Calculated properties

Crystal; Space group; Method; Result
Sn2AlTaO6; P4/mmm; PBE; unit cell volume (10 atoms) 123.4 Å³
Pt3SnBi2; Cmcm; r2SCAN; "unit cell volume 531.4 Å³; number of atoms in the cell 24"
Sr3Au8Sn3; Pnnm; r2SCAN; "unit cell volume (Z = 2) 653.0 Å³; volume per atom 23.32 Å³"
Cs6Cd6Te11; Pmc21; r²SCAN+rVV10; "unit cell volume 1844 Å³; number of formula units Z 2; volume per atom 40.09 Å³"